{"formula": "EuGe2LaO7", "sg": "C2", "case": "europium-151 Mössbauer spectra", "xc": "r2SCAN", "Eu IS vs. EuF3 [mm/s]": 2.2}
{"formula": "Eu2H6Os", "sg": "Fm-3m", "case": "europium-151 Mössbauer spectra", "xc": "r2SCAN", "Eu IS vs. EuF3 [mm/s]": -11.2, "quadrupole coupling eQV_zz at the Eu site [mm/s]": 0.00}
{"formula": "As2EuHfO8", "sg": "C2", "case": "europium-151 Mössbauer spectra", "xc": "r2SCAN", "Eu IS vs. EuF3 [mm/s]": -14.6, "quadrupole coupling eQV_zz at the Eu site [mm/s]": -14.87, "main component Vzz of the EFG tensor at Eu [×10²¹ V/m²]": -11.8, "(Vxx − Vyy)/Vzz at the Eu site": 0.77}